Calculated properties

DFT-r2SCAN run on ScPtAl₂ in Cmcm finished: interband ε2 (0.5 eV) = 35, interband ε2 (0.75 eV) = 30, interband ε2 (1 eV) = 24, interband ε2 (1.25 eV) = 25, interband ε2 (1.5 eV) = 32, interband ε2 (2 eV) = 18
DFT-r2SCAN run on Ca₃MoO₆ in P2₁/c finished: elastic constant (C44) = 72.7 GPa, elastic constant (C55) = 59.9 GPa, elastic constant (C66) = 70.5 GPa, elastic constant (C15) = 0.2 GPa, elastic constant (C25) = -17.3 GPa, elastic constant (C35) = 20.5 GPa
DFT-r2SCAN run on VPdGe in Pnma finished: density = 8.40 g/cm³, cohesive energy = 4.64 eV/atom, states at Fermi level = 0.165 per eV per atom
DFT-r2SCAN run on pyrochlore Cd₂Ru₂O₇ finished: distance to the next valence band of its spin = 0.00 eV
DFT-r2SCAN run on lutetium molybdate in C2/c, T = 300 K finished: frequency below which heat is carried in 100 nm grains (50%) = 57 cm-1, frequency below which heat is carried in 100 nm grains (90%) = 330 cm-1
DFT-r2SCAN run on ScHfN₂ in I4₁/amd finished: volume = 11.4 Å³/atom
HSE06+SOC run on Cu2MgSnS4 in I-42m finished: undoped Seebeck coefficient (900 K) = -443 μV/K
r2SCAN+rVV10 run on C₆H₆BrClKNO₃S in P2₁/c finished: formation energy = -0.43 eV/atom
DFT-r2SCAN run on BaAgSeF in P4/nmm finished: electron Frohlich coupling = 1.76, electron polaron binding = 45 meV, electron polaron mass = 0.47 m_e, hole Frohlich coupling = 3.45, hole polaron binding = 94 meV
r2SCAN+rVV10 run on F-43m GaAs(110) on I-42d ZnGeAs2(110) finished: work of separation = 1.68 J/m², shortest distance across = 2.41 Å, interface dipole = -0.0806 eV
DD-RSH-CAM run on silver zinc tin sulfide in I4̄2m, S vacancy (V_{S}) (remark: further charges may be stable) finished: transition level above valence band (+1/0) = 0.46 eV, transition level below conduction band (+1/0) = 1.31 eV
r2SCAN+rVV10 run on trigonal Co₂AlSi₂(112̄0) on hexagonal zinc(0001), coincidence cell 2 finished: work of separation = 1.81 J/m², shortest distance across = 2.44 Å, contact potential = 0.795 eV